First-principles data

crystal & functional & cell volume V (Z = 4) [Å³] \\
\hline
antifluorite Li$_2$S & RPBE & 194.8 \\